{"compound": "ZnScTe", "space_group": "R-3m, rhombohedral", "method": "r2SCAN+rVV10", "reflectance at a wavelength of 450 nm [%]": 35, "reflectance at a wavelength of 550 nm [%]": 33, "reflectance at a wavelength of 633 nm [%]": 35, "reflectance at a wavelength of 650 nm [%]": 35}
{"compound": "Au6Bi5", "space_group": "Cmmm", "method": "r2SCAN", "reflectance at a wavelength of 450 nm [%]": 66, "reflectance at a wavelength of 550 nm [%]": 70, "reflectance at a wavelength of 633 nm [%]": 69, "reflectance at a wavelength of 650 nm [%]": 69}